| compound | space group | method | result |
|---|---|---|---|
| Bi1 Cs1 F4 | Cmc2₁, no. 36 | HSE06 with spin-orbit coupling | share of the conduction edge's spins on one axis in HSE06 100 %; spin splitting at the conduction edge in HSE06 109 meV; band gap with spin-orbit coupling in HSE06 3.90 eV; share of the valence edge's spins on one axis in HSE06 100 %; spin splitting at the valence edge in HSE06 3 meV; Rashba coefficient of the conduction edge in HSE06 1.03 eV Å |
| Bi1 O2 Rb1 | Ima2, no. 46 | HSE06 with spin-orbit coupling | share of the conduction edge's spins on one axis in HSE06 90 %; spin splitting at the conduction edge in HSE06 26 meV; band gap with spin-orbit coupling in HSE06 2.49 eV; share of the valence edge's spins on one axis in HSE06 72 %; spin splitting at the valence edge in HSE06 86 meV; Rashba coefficient of the conduction edge in HSE06 0.65 eV Å |
| Br1 F2 Sb1 | Ama2, no. 40 | HSE06 with spin-orbit coupling | share of the conduction edge's spins on one axis in HSE06 99 %; spin splitting at the conduction edge in HSE06 66 meV; band gap with spin-orbit coupling in HSE06 4.18 eV; share of the valence edge's spins on one axis in HSE06 75 %; spin splitting at the valence edge in HSE06 2 meV; Rashba coefficient of the conduction edge in HSE06 0.94 eV Å |
| Na1 O6 Pb4 Rb3 | R3, no. 146 | HSE06 with spin-orbit coupling | share of the conduction edge's spins on one axis in HSE06 58 %; spin splitting at the conduction edge in HSE06 76 meV; band gap with spin-orbit coupling in HSE06 1.87 eV; spin splitting at the valence edge in HSE06 0.000 meV; Rashba coefficient of the conduction edge in HSE06 0.90 eV Å; Rashba coefficient of the valence edge in HSE06 0.02 eV Å |